Calculated properties

formula  symmetry  case  theory  plasma energy of the free electrons [eV]
tetragonal intermetallic NaCd3Sn  I4/mmm  wavelength: 1550, thickness: 10  r²SCAN, from the optical spectrum  4.61
orthorhombic intermetallic BaPtGa  Pnma  wavelength: 633, thickness: 10  PBE, from the optical spectrum  2.99
Ca2CdIn  Fm-3m  -  r²SCAN, from the optical spectrum  5.40
FeB-type HfB  Pnma  -  r²SCAN, from the optical spectrum  4.85
Pt3Pb2Se2  Pmmn  -  r²SCAN+rVV10, from the optical spectrum  2.85
NaLiIn5  P4/mmm  -  r²SCAN, from the optical spectrum  7.18
BaGe6  Cmcm  -  r²SCAN, from the optical spectrum  4.44
Sr2AlSi2  I4/mmm  wavelength: 555, thickness: 10  PBEsol, from the optical spectrum  4.73